[Boltzmann equation in the hybrid HSE06] WO3 in Pc, temperature: 300: direction-averaged lattice thermal conductivity κ_lat at room temperature from the HSE06 phonon BTE = 4.22 W m⁻¹ K⁻¹, lowest directional lattice thermal conductivity at room temperature from the Boltzmann transport equation with HSE06 = 3.01 W m⁻¹ K⁻¹, κph anisotropy ratio (max/min, 300 K, HSE06-BTE) = 2.09, average fractional linewidth Γ/ω at room temperature from the HSE06 phonon BTE = 2.30 %, coherence fraction κC/κL at room temperature (HSE06, BTE) = 19.53 %
[Boltzmann equation in the hybrid HSE06+D3] AlS in R3m, temperature: 300: direction-averaged lattice thermal conductivity κ_lat at room temperature from the HSE06 phonon BTE = 38.93 W m⁻¹ K⁻¹, lowest directional lattice thermal conductivity at room temperature from the Boltzmann transport equation with HSE06 = 4.29 W m⁻¹ K⁻¹, κph anisotropy ratio (max/min, 300 K, HSE06-BTE) = 13.12, average fractional linewidth Γ/ω at room temperature from the HSE06 phonon BTE = 0.55 %, coherence fraction κC/κL at room temperature (HSE06, BTE) = 0.11 %